{"compound": "Zn2Al3CrO8", "space_group": "R-3m", "method": "r²SCAN+U", "distance between the nearest aluminum and oxygen atoms [Å]": 1.91, "distance between the nearest zinc and oxygen atoms [Å]": 1.95, "distance between the nearest chromium and oxygen atoms [Å]": 1.98}
{"compound": "SrRhV2O8", "space_group": "P-3m1, trigonal", "method": "r²SCAN", "distance between the nearest vanadium and oxygen atoms [Å]": 1.64, "distance between the nearest rhodium and oxygen atoms [Å]": 1.95, "distance between the nearest strontium and oxygen atoms [Å]": 2.63}
{"compound": "Ag6Au5Ga", "space_group": "Immm, orthorhombic", "method": "r²SCAN", "distance between the nearest gold and gallium atoms [Å]": 2.77, "Ag–Ag nearest-neighbor distance [Å]": 2.85, "Au–Au nearest-neighbor distance [Å]": 2.88}
{"compound": "Ag8Au4Bi", "space_group": "Pmm2, orthorhombic", "method": "r²SCAN", "Ag–Ag nearest-neighbor distance [Å]": 2.82, "distance between the nearest silver and gold atoms [Å]": 2.85, "distance between the nearest silver and bismuth atoms [Å]": 2.91, "Au–Au nearest-neighbor distance [Å]": 2.96}
{"compound": "BaPd3Au2", "space_group": "P6/mmm, hexagonal", "method": "r²SCAN", "distance between the nearest palladium and gold atoms [Å]": 2.75, "distance between the nearest barium and gold atoms [Å]": 3.27}
{"compound": "Sr3LaV4O12", "space_group": "I4/m, tetragonal", "method": "r²SCAN+U", "distance between the nearest vanadium and oxygen atoms [Å]": 1.87, "distance between the nearest lanthanum and oxygen atoms [Å]": 2.57, "distance between the nearest strontium and oxygen atoms [Å]": 2.70}
{"compound": "Ba2FeReO6", "space_group": "I4/mmm, tetragonal", "method": "r²SCAN+U", "distance between the nearest rhenium and oxygen atoms [Å]": 1.91, "distance between the nearest iron and oxygen atoms [Å]": 2.05, "distance between the nearest barium and oxygen atoms [Å]": 2.86}
{"compound": "Sc3Ni2PdGa3", "space_group": "P-62m, hexagonal", "method": "r²SCAN", "distance between the nearest nickel and gallium atoms [Å]": 2.55, "distance between the nearest palladium and gallium atoms [Å]": 2.59, "distance between the nearest scandium and nickel atoms [Å]": 2.72}